Computed values

## Sm₂Mn₃Sb₄S₁₂ in P1̄
r²SCAN results
MFA critical temperature neglecting the 4f magnetic moments: 203 K
θCW without 4f moments: -214 K
magnon bandwidth: 21 meV
maximum spin wave speed c_max: 8.0 km s⁻¹